DFT results

Heusler Co2MnSb [Fm-3m] by DFT (LDA) => conventional cell volume 200.6 Å³, number of atoms in the cell 16